Computed values

formula, symmetry, system, method, remark, result, observed
In3GaPSb3, Cm, "(010) surface, 4.4 Å film", HSE06, doubtful: it includes the strain energy of another functional's geometry, surface energy 0.37 J/m², -
Sn2PtS6, C2/m, -1.5% biaxial strain in the (001) plane, DD-r²SCANH, -, calculated smallest direct gap 2.498 eV, -
Al2PtZr, #63, -, r2SCAN, -, field gradient Vzz (Zr) -6.64 ×10²¹ V/m²; field gradient's asymmetry (Zr) 0.66; quadrupole coupling size (Zr) 28.3 MHz; highest NQR line (Zr) 7.91 MHz; field gradient Vzz (Al) 1.23 ×10²¹ V/m²; field gradient's asymmetry (Al) 0.04, -
CaAl2Si2-type BaMg2As2, P-3m1, -, PET-OMAD-S (machine-learned potential), -, volume 26.5 Å³ per atom, -
As3GaNi3, #2, -, r²SCAN+rVV10, -, energy of formation -0.27 eV per atom, -
Mn4Nb2O9, P-3c1, -, LDA, "of the electrons alone, at long wavelengths", refractive index 3.61; birefringence 0.185, -
As2Au2La, #139, -, r2SCAN, -, nearest neighbours (As–As) 2.68 Å; nearest neighbours (Au–As) 2.72 Å; nearest neighbours (La–As) 3.25 Å, -
MoNa3O4, #121, -, PBEsol, -, energy of formation -1.84 eV per atom, -
CdI2-type Cl2Ti, #164, -, r²SCAN+U+rVV10, -, largest spin moment within a sphere 1.54 μB, -
Br8In3MgTl3, #166, -, r²SCAN+rVV10, -, "electrons per atom (filled shells, Tl 6s) 2.0; band centre from the valence band top (filled shells, Tl 6s) -4.28 eV; electrons per atom (filled shells, Tl 6p) 0.8; electrons per atom (filled shells, In 5s) 1.9; band centre from the valence band top (filled shells, In 5s) -2.51 eV; electrons per atom (filled shells, In 5p) 0.8", -
BiLaSe, #129, -, r²SCAN+rVV10, -, states at the Fermi level 0.057 per eV per atom, -
C2LiO2, #12, -, r2SCAN, -, electron density of states mass 9.0 m_e; effective density of conduction states at 300 K 6.8e+20 per cm³; distance to the next conduction band 0.54 eV; hole mass 1.7 m_e; hole density of states mass 2.3 m_e; effective density of valence states at 300 K 8.9e+19 per cm³, -
Ag6PdPt2, #12, -, r2SCAN, -, resistivity times mean free path along worst axis 16.1 ×10⁻¹⁶ Ω m², -
GaPSi, #156, temperature: 300, "Boltzmann equation in PET-MAD, on a structure that the potential relaxed and DFT didn't", -, "mean lattice thermal conductivity at 300 K by the Boltzmann equation in a learned potential 49.60 W/(m K); lattice thermal conductivity in its best direction at 300 K by the Boltzmann equation in a learned potential 52.59 W/(m K); lattice thermal conductivity in its worst direction at 300 K by the Boltzmann equation in a learned potential 43.61 W/(m K); ratio of the best direction's lattice thermal conductivity to the worst's at 300 K by the Boltzmann equation in a learned potential 1.21; mean lattice thermal conductivity with one isotope of each element at 300 K by the Boltzmann equation in a learned potential 51.58 W/(m K); mean width of the phonons, as a share of their frequency, at 300 K by the Boltzmann equation in a learned potential 0.60 %", -
NiRh2V, #123, -, r2SCAN, -, width of hyperbolic range 0.00 eV; mean interband ε2 from 800 to 2500 nm 64, -
Hg3Pt2Sr, #191, shear strain of +2.25% between the [0001] and [11-20] directions, HSE06, -, density of states within about 0.2 eV of the Fermi level 0.357 states/eV per atom; energy relative to the unstrained cell 1.322 meV/atom; shear stress 0.790 GPa, -
L12-ordered Fe3Pt, -, -, BEEF-vdW, -, net moment 2.14 μB per atom, "saturation moment per atom 2.2 μB (Cu3Au (L1_2) type, ordered, extrapolated to 0 K, magnetization)"
diamond (C), -, Be–N defect pair (Be(C)–N(C)), HSE06, -, binding energy (positive if they attract) (Fermi level at the valence band's top) 2.35 eV; binding energy (positive if they attract) (Fermi level at mid-gap) 4.29 eV; binding energy (positive if they attract) (Fermi level at the conduction band's bottom) 1.72 eV; binding energy (positive if they attract) (between neutral defects) 5.69 eV, -
BrGaTe, #36, -, r²SCAN+rVV10, -, bulk over shear modulus 1.51; longitudinal sound speed 2.79 km/s; transverse sound speed 1.66 km/s; mean sound speed 1.83 km/s; Debye temperature 174 K; minimum lattice thermal conductivity 0.35 W/(m K), -
CaInPt4, #216, -, r2SCAN, -, bulk modulus 158 GPa, -
SbSe, #164, -, rev-vdW-DF2, -, density 5.994 g/cm³; mean distance to the nearest neighbour 2.873 Å; lattice constant a 4.119 Å; lattice constant c 22.71 Å; mean distance from the Se site to its first shell of neighbours 2.923 Å, -
Pd2Se3, #166, -, optB86b-vdW, -, density 7.63 g/cm³; energy above competing phases 26 meV/atom; states at Fermi level 0.34 per eV per atom, -
Au2Ba3P4Zn2, #164, -, r2SCAN, -, states at Fermi level with spin-orbit coupling 0.11 per eV per atom, -
LiO3Ta, #62, Li on the Ta site (Li(Ta)), r²SCAN with HSE06 band edges, further charges may be stable, unpaired electrons (charge 0) 0.00; unpaired electrons (charge -1) 1; unpaired electrons (charge -4) 0.00, -
BaNb2O8Ti, #12, -, HSE06, -, mean distance from the Nb site to its 4 nearest neighbours 1.838 Å, -
B2Mg3O8Pt, #12, -, r²SCAN+SOC, -, valence spin splitting 0.00 meV; valence spin splitting coefficient α 0.00 eV Å; conduction spin splitting 0.00 meV; conduction spin splitting coefficient α 0.00 eV Å, -
Al9MoNb2, #69, -, PBEsol, -, lowest optical phonon at the zone centre (negative if imaginary) 91.43 cm⁻¹; electron-phonon coupling constant λ 0.564; electrons' mean free path at 300 K 3.365 nm, -
AgCa2Cu3Sb4, #115, -, r2SCAN, -, field gradient Vzz (Ca) 1.05 ×10²¹ V/m²; field gradient's asymmetry (Ca) 0.02; quadrupole coupling size (Ca) 1.03 MHz; highest NQR line (Ca) 0.222 MHz; field gradient Vzz (Ag) -1.77 ×10²¹ V/m²; field gradient's asymmetry (Ag) 0.00, -
EuPtGe, P213, -, r2SCAN, -, "sizes of spin moments (with spin-orbit coupling, Eu) 6.77 μB; net spin moment (with spin-orbit coupling) 6.92 μB per formula unit", -
SrCuTeF, P4/nmm, "Te on F's site, in the growth that favours it most", r²SCAN with HSE06 band edges, -, formation energy with Fermi level at valence band top (charge 0) 4.12 eV; formation energy with Fermi level at valence band top (charge -1) 4.33 eV, -
Al2Y, #191, under biaxial strain of -1% in the (0001) plane, LDA, -, volume 19.8 Å³ per atom, -
Br6CsPbTl, #149, -, r²SCAN+rVV10, -, nearest neighbours (Tl–Br) 2.77 Å; nearest neighbours (Pb–Br) 3.02 Å; nearest neighbours (Cs–Br) 3.55 Å, -